DFT results

- B2 BaS, conduction-band electrons: HSE06 + spin-orbit coupling maximum S²σ/τ at room temperature 7.2 ×10¹⁰ W/(m K² s), maximum S²σ/τ at 600 K 20 ×10¹⁰ W/(m K² s), maximum S²σ/τ at 900 K 37 ×10¹⁰ W/(m K² s)
- ordered ZnSn0.5Ge0.5As2 (I-4, no. 82), conduction-band electrons: r2SCAN + spin-orbit coupling (remark: The undoped crystal's own electrons and holes change the coefficient by 10 μV/K or more up to 10¹⁸ per cm³ at 900 K, and the second set's often at heavier doping and lower temperature too. Those values hang on the gap, and on giving electrons and holes the same relaxation time. r2SCAN usually makes a gap too narrow. HSE06 gives these bands a gap of 0.82 eV) maximum S²σ/τ at room temperature 5.6 ×10¹⁰ W/(m K² s), maximum S²σ/τ at 600 K 21 ×10¹⁰ W/(m K² s), maximum S²σ/τ at 900 K 43 ×10¹⁰ W/(m K² s)
- Zn2SiTe4 (I-42m), electrons: HSE06 + spin-orbit coupling maximum S²σ/τ at room temperature for abs(S) ≥ 100 μV/K 3.0 ×10¹⁰ W/(m K² s), maximum S²σ/τ at 600 K for abs(S) ≥ 100 μV/K 15 ×10¹⁰ W/(m K² s)
- Ba6ZrO8 (Fm-3m, no. 225), hole carriers: HSE06 + spin-orbit coupling maximum S²σ/τ at room temperature 26 ×10¹⁰ W/(m K² s), maximum S²σ/τ at 600 K 45 ×10¹⁰ W/(m K² s), maximum S²σ/τ at 900 K 52 ×10¹⁰ W/(m K² s)
- Cu2HgSnTe4 (I-42m, no. 121), hole carriers: r2SCAN + spin-orbit coupling (remark: The undoped crystal's own electrons and holes change the coefficient by 10 μV/K or more up to 10²⁰ per cm³ at 300 K, up to 10²⁰ at 600 K and up to 10²⁰ at 900 K, and the second set's often at heavier doping and lower temperature too. Those values, of which some even have their sign reversed, hang on the overlap, and on giving electrons and holes the same relaxation time. r2SCAN can close a real gap. HSE06 gives these bands a gap of 0.19 eV) maximum S²σ/τ at room temperature 5.0 ×10¹⁰ W/(m K² s), maximum S²σ/τ at 600 K 19 ×10¹⁰ W/(m K² s), maximum S²σ/τ at 900 K 36 ×10¹⁰ W/(m K² s)
- TeO2 (Fdd2, no. 43), conduction-band electrons: r2SCAN + spin-orbit coupling maximum S²σ/τ at room temperature for abs(S) ≥ 100 μV/K 3.5 ×10¹⁰ W/(m K² s)
- KSn2Cl5 (I4/mcm), holes: r2SCAN + spin-orbit coupling maximum S²σ/τ at room temperature 14 ×10¹⁰ W/(m K² s), maximum S²σ/τ at 600 K 20 ×10¹⁰ W/(m K² s), maximum S²σ/τ at 900 K 20 ×10¹⁰ W/(m K² s)
- IrBiAs (P21/c), electrons: r2SCAN + spin-orbit coupling (remark: The undoped crystal's own electrons and holes change the coefficient by 10 μV/K or more up to 10¹⁹ per cm³ at 300 K, up to 10¹⁹ at 600 K and up to 10²⁰ at 900 K, and the second set's often at heavier doping and lower temperature too. Those values, of which some even have their sign reversed, hang on the gap, and on giving electrons and holes the same relaxation time. r2SCAN usually makes a gap too narrow. HSE06 gives these bands a gap of 0.35 eV) maximum S²σ/τ at room temperature for abs(S) ≥ 100 μV/K 5.7 ×10¹⁰ W/(m K² s), maximum S²σ/τ at 600 K for abs(S) ≥ 100 μV/K 22 ×10¹⁰ W/(m K² s)
- PtS (P42/m, no. 84), conduction-band electrons: r2SCAN + spin-orbit coupling (remark: The undoped crystal's own electrons and holes change the coefficient by 10 μV/K or more up to 10¹⁹ per cm³ at 600 K and up to 10²⁰ at 900 K, and the second set's often at heavier doping and lower temperature too. Those values hang on the gap, and on giving electrons and holes the same relaxation time. r2SCAN usually makes a gap too narrow. HSE06 gives these bands a gap of 1.19 eV) maximum S²σ/τ at room temperature 6.7 ×10¹⁰ W/(m K² s), maximum S²σ/τ at 600 K 21 ×10¹⁰ W/(m K² s), maximum S²σ/τ at 900 K 36 ×10¹⁰ W/(m K² s)
- klockmannite CuSe, hole carriers: r2SCAN + spin-orbit coupling (remark: The undoped crystal's own electrons and holes change the coefficient by 10 μV/K or more up to 10²¹ per cm³ at 300 K, up to 10²¹ at 600 K and up to 10²¹ at 900 K, and the second set's often at heavier doping and lower temperature too. Those values hang on the overlap, and on giving electrons and holes the same relaxation time. r2SCAN can close a real gap) maximum S²σ/τ at room temperature 1.3 ×10¹⁰ W/(m K² s), maximum S²σ/τ at 600 K 5.5 ×10¹⁰ W/(m K² s), maximum S²σ/τ at 900 K 13 ×10¹⁰ W/(m K² s)
- ordered CuGa0.5Al0.5Te2 (I-4, no. 82), conduction-band electrons: r2SCAN + spin-orbit coupling (remark: The undoped crystal's own electrons and holes change the coefficient by 10 μV/K or more up to 10¹⁸ per cm³ at 900 K, and the second set's often at heavier doping and lower temperature too. Those values hang on the gap, and on giving electrons and holes the same relaxation time. r2SCAN usually makes a gap too narrow. HSE06 gives these bands a gap of 1.39 eV) maximum S²σ/τ at room temperature for abs(S) ≥ 100 μV/K 5.3 ×10¹⁰ W/(m K² s)
- In2SbP (I-42d), holes: HSE06 + spin-orbit coupling maximum S²σ/τ at room temperature for abs(S) ≥ 100 μV/K 5.3 ×10¹⁰ W/(m K² s), maximum S²σ/τ at 600 K for abs(S) ≥ 100 μV/K 19 ×10¹⁰ W/(m K² s), maximum S²σ/τ at 900 K for abs(S) ≥ 100 μV/K 42 ×10¹⁰ W/(m K² s)
- BaAsS2 (P21/c, no. 14), conduction-band electrons: HSE06 + spin-orbit coupling maximum S²σ/τ at room temperature 8.3 ×10¹⁰ W/(m K² s), maximum S²σ/τ at 600 K 18 ×10¹⁰ W/(m K² s), maximum S²σ/τ at 900 K 27 ×10¹⁰ W/(m K² s)
- rhombohedral NdAlO3, conduction-band electrons: hybrid DFT (HSE06) maximum S²σ/τ at room temperature 8.4 ×10¹⁰ W/(m K² s), maximum S²σ/τ at 600 K 22 ×10¹⁰ W/(m K² s), maximum S²σ/τ at 900 K 39 ×10¹⁰ W/(m K² s)
- Ba4HfO6 (R-3c, no. 167), conduction-band electrons: r2SCAN + spin-orbit coupling maximum S²σ/τ at room temperature 7.7 ×10¹⁰ W/(m K² s), maximum S²σ/τ at 600 K 15 ×10¹⁰ W/(m K² s), maximum S²σ/τ at 900 K 19 ×10¹⁰ W/(m K² s)
- Ba3Ti2O7 (I4/mmm), holes: r2SCAN + spin-orbit coupling maximum S²σ/τ at room temperature 30 ×10¹⁰ W/(m K² s), maximum S²σ/τ at 600 K 43 ×10¹⁰ W/(m K² s), maximum S²σ/τ at 900 K 52 ×10¹⁰ W/(m K² s)